Simulation summary

At the PET-OMat-S (machine-learned potential) level, Au4In [P-6m2] (remark: doubtful: it relaxed to a cell whose proportions differ from the given one's by over 8%) shows a volume of the conventional unit cell of 193.8 Å³, a number of atoms in the cell of 10 and a volume per atom of 19.38 Å³.

At the MACE-MPA-0 (machine-learned potential) level, ZrSiO4 (zirconium silicate) [Pmn21, #31] shows a volume of the conventional unit cell of 126.6 Å³, a number of formula units Z of 2 and a volume per atom of 10.55 Å³.

According to DFT (r2SCAN), La2PtCu3 [Imm2, #44] has a volume of the conventional unit cell of 253.1 Å³, a number of formula units Z of 2 and a volume per atom of 21.09 Å³.

According to DFT (r2SCAN), Cd5(BO3)3F [Cm, #8] has a volume of the conventional unit cell of 432.4 Å³ and a number of formula units Z of 2.